Calculated properties

| Compound | Symmetry | Functional | Weighted surface energy ⟨γ⟩ from the Wulff construction (slabs optimised with an ML potential, not with DFT) [J/m^2] | Area fraction of the dominant facet family in the Wulff shape (MLIP-relaxed slabs, no DFT relaxation) [%] | Flatness of the Wulff construction from slabs optimized with a machine-learned interatomic potential and not with DFT | Wulff shape elongation (MLIP-relaxed slabs, no DFT relaxation) | Sphericity Ψ of the Wulff construction from slabs optimized with a machine-learned interatomic potential and not with DFT |
|---|---|---|---|---|---|---|---|
| SnSc₄N₃ | #194 | a learned potential, on slabs that it relaxed and DFT didn't | 1.875 | 44 | 1 | 1.22 | 0.94 |